First-principles data

formula, space group, theory, formation energy [eV/atom]
CuNi12Sb3, No. 123, r2SCAN meta-GGA, -0.06
TaNbFe2Sb2, Pm, r2SCAN meta-GGA, -0.22
MgO6Ra2Te, No. 225, r2SCAN meta-GGA, -2.41
CoIrRu, No. 156, BEEF-vdW, 0.03